Formula & Space group & Theory & Unit cell volume (hexagonal axes) [Å³] & Number of formula units Z \\
\hline
rhombohedral RaPH & R3m & r2SCAN+rVV10 & 240.3 & 3 \\